Simulation summary

When rosiaite-type strontium metaantimonate is calculated with HSE06+BSE, the exciton binding energy (lowest direct state) is 0.759 eV, the lowest optically allowed excitonic transition energy is 4.509 eV and the refractive index at λ = 589 nm from the Bethe–Salpeter equation is 1.926. When wolframite indium orthoniobate (under biaxial strain of +1% in the (001) plane) is calculated with HSE06+BSE, the exciton binding energy (lowest direct state) is 0.510 eV, the lowest optically allowed excitonic transition energy is 4.496 eV and the refractive index at λ = 589 nm from the Bethe–Salpeter equation is 2.307. When Na5HF4 (C2/m) is calculated with HSE06+BSE, the exciton binding energy (lowest direct state) is 2.025 eV, the lowest optically allowed excitonic transition energy is 4.818 eV and the refractive index at λ = 589 nm from the Bethe–Salpeter equation is 1.538. We ran HSE06+BSE on SrMgC2O6 (R-3) and found that its exciton binding energy (lowest direct state) is 3.126 eV, its lowest optically allowed excitonic transition energy is 6.415 eV and its refractive index at λ = 589 nm from the Bethe–Salpeter equation is 1.704. When Kr (krypton) (Fm-3m) (pressure: 2 GPa) is calculated with HSE06+BSE, the exciton binding energy (lowest direct state) is 1.208 eV, the lowest optically allowed excitonic transition energy is 7.643 eV, the strong optical absorption onset E_onset at 10 μm⁻¹ is 7.401 eV, the 589 nm reflectivity is 5.695 %, the index of refraction at 589 nm is 1.627 and the index of refraction at 193 nm is 1.993. Measurements on Kr (solid, Fm-3m) at ambient pressure find an exciton binding energy of 1.5 eV (single crystal, n=1 Frenkel exciton) and a refractive index of 1.346 (at 546.1 nm, solid at the triple point). When RbSrSbCl6 (P312) (fixed RbCaSbCl6 cell) is calculated with HSE06+BSE, the exciton binding energy (lowest direct state) is 1.234 eV, the lowest optically allowed excitonic transition energy is 3.212 eV and the refractive index at λ = 589 nm from the Bethe–Salpeter equation is 1.998. When KBa2SbO5 (Immm) is calculated with G0W0+BSE, the exciton binding energy (lowest direct state) is 0.693 eV and the refractive index at λ = 589 nm from the Bethe–Salpeter equation is 1.896.